Computed values

crystal, space group, functional, remark, result
AgCuAl2Te4, I-42m, HSE06 + spin-orbit coupling, -, thermopower of the undoped material at 900 K assuming DOS-proportional scattering -603 μV/K
W2MoTe4Se2, P3m1, r2SCAN + spin-orbit coupling, "The undoped crystal's own electrons and holes change the coefficient by 10 μV/K or more up to 10¹⁸ per cm³ at 300 K, up to 10¹⁹ at 600 K and up to 10²⁰ at 900 K, and the second set's often at heavier doping and lower temperature too. Those values, of which some even have their sign reversed, hang on the gap, and on giving electrons and holes the same relaxation time. r2SCAN usually makes a gap too narrow. HSE06 gives these bands a gap of 0.38 eV", thermopower of the undoped material at 600 K assuming DOS-proportional scattering -46 μV/K; thermopower of the undoped material at 900 K assuming DOS-proportional scattering -76 μV/K
ZrNiSi, Pnma, HSE06 + spin-orbit coupling, -, thermopower of the undoped material at 300 K assuming DOS-proportional scattering -16 μV/K; thermopower of the undoped material at 600 K assuming DOS-proportional scattering -12 μV/K; thermopower of the undoped material at 900 K assuming DOS-proportional scattering -11 μV/K
In4SiS4, Cc, HSE06 + spin-orbit coupling, -, thermopower of the undoped material at 600 K assuming DOS-proportional scattering 360 μV/K; thermopower of the undoped material at 900 K assuming DOS-proportional scattering 241 μV/K
Y3Cu3Sb4, I-43d, HSE06 + spin-orbit coupling, -, thermopower of the undoped material at 300 K assuming DOS-proportional scattering -801 μV/K; thermopower of the undoped material at 600 K assuming DOS-proportional scattering -423 μV/K; thermopower of the undoped material at 900 K assuming DOS-proportional scattering -285 μV/K
SrSnS2, P21/c, r2SCAN + spin-orbit coupling, -, thermopower of the undoped material at 900 K assuming DOS-proportional scattering 222 μV/K
K2SnAs2S6, P-3, r2SCAN + spin-orbit coupling, -, thermopower of the undoped material at 900 K assuming DOS-proportional scattering -778 μV/K
SrCaZnSb2, Cmc2_1, r2SCAN + spin-orbit coupling, "The undoped crystal's own electrons and holes change the coefficient by 10 μV/K or more up to 10¹⁹ per cm³ at 600 K and up to 10¹⁹ at 900 K, and the second set's often at heavier doping and lower temperature too. Those values, of which some even have their sign reversed, hang on the gap, and on giving electrons and holes the same relaxation time. r2SCAN usually makes a gap too narrow. HSE06 gives these bands a gap of 0.42 eV", thermopower of the undoped material at 300 K assuming DOS-proportional scattering 61 μV/K; thermopower of the undoped material at 600 K assuming DOS-proportional scattering -11 μV/K; thermopower of the undoped material at 900 K assuming DOS-proportional scattering -38 μV/K
NbIrS4, Pmn21, r2SCAN + spin-orbit coupling, "The undoped crystal's own electrons and holes change the coefficient by 10 μV/K or more up to 10¹⁸ per cm³ at 300 K, up to 10²⁰ at 600 K and up to 10²⁰ at 900 K, and the second set's often at heavier doping and lower temperature too. Those values, of which some even have their sign reversed, hang on the gap, and on giving electrons and holes the same relaxation time. r2SCAN usually makes a gap too narrow. HSE06 gives these bands a gap of 0.85 eV", thermopower of the undoped material at 300 K assuming DOS-proportional scattering -181 μV/K; thermopower of the undoped material at 600 K assuming DOS-proportional scattering -152 μV/K; thermopower of the undoped material at 900 K assuming DOS-proportional scattering -180 μV/K
MgHg2Cd2Se5, I-4m2, HSE06 + spin-orbit coupling, -, thermopower of the undoped material at 600 K assuming DOS-proportional scattering -716 μV/K; thermopower of the undoped material at 900 K assuming DOS-proportional scattering -470 μV/K
BaAu2O4, I4_1/a, r2SCAN + spin-orbit coupling, "The holes are so heavy that they may hop rather than move in bands, which the calculation assumes", thermopower of the undoped material at 900 K assuming DOS-proportional scattering 96 μV/K
CuIn3P2Te2, P-4m2, HSE06 + spin-orbit coupling, -, thermopower of the undoped material at 600 K assuming DOS-proportional scattering -568 μV/K; thermopower of the undoped material at 900 K assuming DOS-proportional scattering -378 μV/K
CaRh2Si2, I4/mmm, HSE06 + spin-orbit coupling, -, thermopower of the undoped material at 300 K assuming DOS-proportional scattering 2 μV/K; thermopower of the undoped material at 600 K assuming DOS-proportional scattering 4 μV/K; thermopower of the undoped material at 900 K assuming DOS-proportional scattering 6 μV/K
BiAlS3, P2_1/c, r2SCAN + spin-orbit coupling, -, thermopower of the undoped material at 900 K assuming DOS-proportional scattering 441 μV/K
CuAu-I InAlAs2, -, HSE06 + spin-orbit coupling, -, thermopower of the undoped material at 900 K assuming DOS-proportional scattering -798 μV/K
K2GeAs2, Ibam, r2SCAN + spin-orbit coupling, "The undoped crystal's own electrons and holes change the coefficient by 10 μV/K or more up to 10¹⁸ per cm³ at 900 K, and the second set's often at heavier doping and lower temperature too. Those values hang on the gap, and on giving electrons and holes the same relaxation time. r2SCAN usually makes a gap too narrow. HSE06 gives these bands a gap of 1.58 eV", thermopower of the undoped material at 600 K assuming DOS-proportional scattering 68 μV/K; thermopower of the undoped material at 900 K assuming DOS-proportional scattering 0 μV/K
AgCuGeSe3, Cc, r2SCAN + spin-orbit coupling, "The undoped crystal's own electrons and holes change the coefficient by 10 μV/K or more up to 10¹⁹ per cm³ at 300 K, up to 10²⁰ at 600 K and up to 10²⁰ at 900 K, and the second set's often at heavier doping and lower temperature too. Those values, of which some even have their sign reversed, hang on the gap, and on giving electrons and holes the same relaxation time. r2SCAN usually makes a gap too narrow. HSE06 gives these bands a gap of 0.41 eV", thermopower of the undoped material at 300 K assuming DOS-proportional scattering -132 μV/K; thermopower of the undoped material at 600 K assuming DOS-proportional scattering -73 μV/K; thermopower of the undoped material at 900 K assuming DOS-proportional scattering -49 μV/K
AgP3S6, P2/c, r2SCAN + spin-orbit coupling, -, thermopower of the undoped material at 900 K assuming DOS-proportional scattering -208 μV/K
BeZnSi2P4, I-4, r2SCAN + spin-orbit coupling, -, thermopower of the undoped material at 900 K assuming DOS-proportional scattering -335 μV/K
AuGeAs, C2, r2SCAN + spin-orbit coupling, "The undoped crystal's own electrons and holes change the coefficient by 10 μV/K or more up to 10¹⁹ per cm³ at 600 K and up to 10²⁰ at 900 K, and the second set's often at heavier doping and lower temperature too. Those values hang on the gap, and on giving electrons and holes the same relaxation time. r2SCAN usually makes a gap too narrow. HSE06 gives these bands a gap of 0.46 eV", thermopower of the undoped material at 300 K assuming DOS-proportional scattering -278 μV/K; thermopower of the undoped material at 600 K assuming DOS-proportional scattering -75 μV/K; thermopower of the undoped material at 900 K assuming DOS-proportional scattering -9 μV/K
Cu2MgSiSe2S2, C2, r2SCAN + spin-orbit coupling, -, thermopower of the undoped material at 900 K assuming DOS-proportional scattering -907 μV/K
Ag3VS4, Pmn2_1, r2SCAN + spin-orbit coupling, "The undoped crystal's own electrons and holes change the coefficient by 10 μV/K or more up to 10¹⁸ per cm³ at 600 K and up to 10¹⁹ at 900 K, and the second set's often at heavier doping and lower temperature too. Those values hang on the gap, and on giving electrons and holes the same relaxation time. r2SCAN usually makes a gap too narrow. HSE06 gives these bands a gap of 1.38 eV", thermopower of the undoped material at 600 K assuming DOS-proportional scattering 647 μV/K; thermopower of the undoped material at 900 K assuming DOS-proportional scattering 428 μV/K
PtS2, R-3m, r2SCAN + spin-orbit coupling, "The undoped crystal's own electrons and holes change the coefficient by 10 μV/K or more up to 10¹⁹ per cm³ at 900 K, and the second set's often at heavier doping and lower temperature too. Those values, of which some even have their sign reversed, hang on the gap, and on giving electrons and holes the same relaxation time. r2SCAN usually makes a gap too narrow. HSE06 gives these bands a gap of 1.55 eV", thermopower of the undoped material at 600 K assuming DOS-proportional scattering -543 μV/K; thermopower of the undoped material at 900 K assuming DOS-proportional scattering -281 μV/K
Ag2ZnSnTeS3, Cm, r2SCAN + spin-orbit coupling, "The undoped crystal's own electrons and holes change the coefficient by 10 μV/K or more up to 10¹⁹ per cm³ at 600 K and up to 10²⁰ at 900 K, and the second set's often at heavier doping and lower temperature too. Those values, of which some even have their sign reversed, hang on the gap, and on giving electrons and holes the same relaxation time. r2SCAN usually makes a gap too narrow. HSE06 gives these bands a gap of 0.89 eV", thermopower of the undoped material at 300 K assuming DOS-proportional scattering -560 μV/K; thermopower of the undoped material at 600 K assuming DOS-proportional scattering -256 μV/K; thermopower of the undoped material at 900 K assuming DOS-proportional scattering -166 μV/K
LaInSe2, Amm2, HSE06 + spin-orbit coupling, -, thermopower of the undoped material at 300 K assuming DOS-proportional scattering 456 μV/K; thermopower of the undoped material at 600 K assuming DOS-proportional scattering 252 μV/K; thermopower of the undoped material at 900 K assuming DOS-proportional scattering 175 μV/K
Y3SbO3, C2/m, HSE06 + spin-orbit coupling, -, thermopower of the undoped material at 600 K assuming DOS-proportional scattering 828 μV/K; thermopower of the undoped material at 900 K assuming DOS-proportional scattering 576 μV/K
SrPdF4, I4/mcm, r2SCAN + spin-orbit coupling, "The undoped crystal's own electrons and holes change the coefficient by 10 μV/K or more up to 10¹⁸ per cm³ at 900 K, and the second set's often at heavier doping and lower temperature too. Those values hang on the gap, and on giving electrons and holes the same relaxation time. r2SCAN usually makes a gap too narrow. HSE06 gives these bands a gap of 3.58 eV; The holes are so heavy that they may hop rather than move in bands, which the calculation assumes", thermopower of the undoped material at 900 K assuming DOS-proportional scattering -928 μV/K
Bi3ScO7, C2221, HSE06 + spin-orbit coupling, -, thermopower of the undoped material at 300 K assuming DOS-proportional scattering -42 μV/K; thermopower of the undoped material at 600 K assuming DOS-proportional scattering -21 μV/K; thermopower of the undoped material at 900 K assuming DOS-proportional scattering -27 μV/K
LaIr4B4, P42/n, HSE06 + spin-orbit coupling, -, thermopower of the undoped material at 300 K assuming DOS-proportional scattering 1 μV/K; thermopower of the undoped material at 600 K assuming DOS-proportional scattering 9 μV/K; thermopower of the undoped material at 900 K assuming DOS-proportional scattering 9 μV/K
TaO2, I4_1/a, r2SCAN + spin-orbit coupling, "The undoped crystal's own electrons and holes change the coefficient by 10 μV/K or more up to 10¹⁸ per cm³ at 300 K, up to 10²⁰ at 600 K and up to 10²⁰ at 900 K, and the second set's often at heavier doping and lower temperature too. Those values, of which some even have their sign reversed, hang on the gap, and on giving electrons and holes the same relaxation time. r2SCAN usually makes a gap too narrow. HSE06 gives these bands a gap of 1.07 eV", thermopower of the undoped material at 300 K assuming DOS-proportional scattering -645 μV/K; thermopower of the undoped material at 600 K assuming DOS-proportional scattering -344 μV/K; thermopower of the undoped material at 900 K assuming DOS-proportional scattering -251 μV/K
luzonite-type InGa3P4, P-43m, r2SCAN + spin-orbit coupling, -, thermopower of the undoped material at 900 K assuming DOS-proportional scattering -790 μV/K
BaPd2P2, P4/mmm, r2SCAN + spin-orbit coupling, "The undoped crystal's own electrons and holes change the coefficient by 10 μV/K or more up to 10²¹ per cm³ at 300 K, up to 10²¹ at 600 K and up to 10²¹ at 900 K, and the second set's often at heavier doping and lower temperature too. Those values, of which some even have their sign reversed, hang on the overlap, and on giving electrons and holes the same relaxation time. r2SCAN can close a real gap", thermopower of the undoped material at 300 K assuming DOS-proportional scattering -3 μV/K; thermopower of the undoped material at 600 K assuming DOS-proportional scattering -11 μV/K; thermopower of the undoped material at 900 K assuming DOS-proportional scattering -20 μV/K